compound & symmetry & system & theory & remark & result \\
\hline
rhombohedral HfIn2MgO6 & R-3 & uniaxial [1-100] strain of -1.5%, laterally clamped & optB88-vdW & doubtful & harmonic mean of the directional hole effective masses 1.605 m₀ \\
interface between a-Sc0.6Sn0.4O1.7 and 4H-SiC & - & - & r2SCAN meta-GGA & a learned potential made the glass & insulator density 4.62 g/cm3; ε_inf (insulator) 3.82 \\
K2Mg(SeO3)2 & R-3m & at 300 K & r2SCAN meta-GGA & - & phonon thermal conductivity (κph) 2.2 W/mK; lattice thermal conductivity κl in the absence of isotopic disorder 2.2 W/mK; phonon thermal conductivity for a grain size of 100 nm 1.9 W/mK; thermal diffusivity of the lattice 0.98 mm²/s; volumetric heat capacity at constant volume 2.21 MJ/(m³ K); specific-heat-weighted anharmonic phonon linewidth in percent of frequency 4.2 \\
LaZr2Ni & P4/mmm & - & PET-OMat-S (machine-learned potential) & without LO-TO splitting & ω_max(Γ) 153 cm⁻¹ \\
tetragonal CaAs2F12 & I-42d & - & r2SCAN meta-GGA & - & refractive index for light polarized perpendicular to the c axis 1.343; refractive index for light polarized along the c axis 1.362 \\
Sc2ZrRh & P4/mmm & - & r2SCAN meta-GGA & - & computed VBM–CBM gap 0.0 eV \\
tetragonal PtLa8Ge5 & I-4 & - & r2SCAN meta-GGA & - & G-modulus 25.2 GPa; Young modulus 65.1 GPa; lateral contraction ratio ν 0.29; crystal density 6.77 g/cm3; incompressibility K 52.1 GPa; universal anisotropic index 0.36 \\
orthorhombic Ag2Te & P212121 & - & r²SCAN + spin-orbit coupling & The undoped crystal's own electrons and holes change the coefficient by 10 μV/K or more up to 10²⁰ per cm³ at 300 K, up to 10²⁰ at 600 K and up to 10²⁰ at 900 K, and the second set's often at heavier doping and lower temperature too. Those values, of which some even have their sign reversed, hang on the overlap, and on giving electrons and holes the same relaxation time. r2SCAN can close a real gap. HSE06 gives these bands no gap & undoped electrical conductivity over relaxation time at 300 K 4.9 ×10¹⁸ per Ω m s; undoped electrical conductivity over relaxation time at 600 K 5.8 ×10¹⁸ per Ω m s; undoped electrical conductivity over relaxation time at 900 K 7.1 ×10¹⁸ per Ω m s \\
In2Si2O7 & C2/m & neutral Si vacancy, Si-rich & r2SCAN meta-GGA & - & net magnetic moment change Δμ 0.0 Bohr magnetons \\
rhombohedral TaCuO3 & R-3c & - & r2SCAN meta-GGA & - & bulk modulus B 236 GPa \\
amorphous La0.6Ba0.4O1.3 on Ge & - & - & dielectric-dependent PBE0 & a learned potential made the glass; this method failed its lab check & computed gate dielectric bandgap 4.510 eV \\
tetragonal ordered Cd0.5Zn0.5GeP2 & I-4 & - & r2SCAN meta-GGA & - & Vzz(P) -7.32 ×10²¹ V/m²; electric field gradient asymmetry η at the phosphorus nucleus 0.81 \\
CuTe3 & R-3m & - & r²SCAN+rVV10 & - & D(EF) 0.49 per eV per atom \\
Cu2MnSnTeSe3 & Cm & - & r2SCAN meta-GGA & - & lowest optical-branch frequency at the BZ center (negative for an imaginary mode) 52.43 cm⁻¹ \\
Si/Si0.09375Ge0.90625 on Si(001) & - & - & HSE06 + spin-orbit coupling & - & CBO (Si0.09375Ge0.90625 relative to Si) 0.343 eV; VBO (Si relative to Si0.09375Ge0.90625) -0.953 eV; computed Eg(Si) 1.12 eV; computed Eg(Si0.09375Ge0.90625) 0.513 eV \\
cubic V4ZnS8 & F-43m & - & r2SCAN meta-GGA & - & ΔEf -1.1 eV/atom \\